Computed values

Lu3GaN [Pm-3m] by r²SCAN → unit cell volume 96.00 Å³, number of formula units Z 1, volume per atom 19.20 Å³